{"formula": "BiK", "sg": "Imma", "xc": "vdW-DF-cx", "total magnetic moment [μB/formula unit]": 0.00}
{"formula": "La3SbTe2", "sg": "Immm", "xc": "r2SCAN+rVV10", "magnetic moment [μB per formula unit]": 0.00}
{"formula": "AlPt2Na", "sg": "P4/mmm", "xc": "r2SCAN+rVV10", "magnetic moment per formula unit [μB]": 0.00}
{"formula": "SnAlPtMn", "sg": "F-43m", "xc": "GGA-PBE", "remark": "another spin order may be lower", "total moment μ_tot [μB per formula unit]": 3.74}
{"formula": "GaInCr4C2", "sg": "P-6m2", "xc": "r²SCAN", "total magnetic moment [μB/formula unit]": 0.43}
{"formula": "SnCuP", "sg": "R3m", "xc": "HSE06+D3", "net moment m per formula unit [Bohr magnetons]": 0.00}
{"formula": "CdCs2S2", "sg": "I4/mmm", "xc": "r2SCAN+rVV10", "total spin moment per formula unit [μB]": 0.00}
{"formula": "CuEu2KS6", "sg": "Fddd", "xc": "r²SCAN", "magnetic moment [μB/formula unit]": 12.0}
{"formula": "MgHf2N3", "sg": "C2/m", "xc": "r²SCAN", "magnetic moment [μB/formula unit]": 0.00}
{"formula": "h-Fe3O4", "sg": "Cmcm", "xc": "r²SCAN", "total magnetic moment per formula unit [μB]": 0.00}
{"formula": "Np2RbBr7", "sg": "Cmmm", "xc": "r2SCAN+rVV10", "total spin moment [μB per formula unit]": 8.0}
{"formula": "NpK6O6", "sg": "R-3", "xc": "r2SCAN+U", "magnetic moment [μB per formula unit]": 1.00}
{"formula": "IrNi2Hf", "sg": "P4/mmm", "xc": "r²SCAN", "net moment m per formula unit [Bohr magnetons]": 0.51}
{"formula": "Zr2Hf2YbN4", "sg": "C2/m", "xc": "r²SCAN", "magnetic moment [μB per formula unit]": 0.00}
{"formula": "InCo2Y2", "sg": "Immm", "xc": "HISS", "remark": "doubtful: the cell isn't fully relaxed", "net moment [μB/formula unit]": 2.79}
{"formula": "MgB2O4", "sg": "C2", "xc": "r²SCAN", "net moment [μB/formula unit]": 0.00}